Calculated properties

r2SCAN+rVV10 predicts that amorphous Si88H12 at 2.144 g/cm³ (remark: a learned potential made the glass) has a pressure of 0.5 GPa.